With SevenNet-0 (machine-learned potential), we obtain for Ni₂GeSi (Pmc2₁) a unit cell volume of 103.4 Å³ and a number of formula units Z of 2.
With PET-OMat-S (machine-learned potential), we obtain for Sc6Te3SeS2 (C2/m) a unit cell volume (24 atoms) of 527.3 Å³ and a volume per atom of 21.97 Å³.
Calculations on Pt3VO8 (P-3m1) with r2SCAN meta-GGA yield a unit cell volume of 145.0 Å³ and a number of atoms in the cell of 12.
With DFT (PBEsol), we obtain for UIr₃ (Pm3̄m) a unit cell volume (4 atoms) of 64.05 Å³.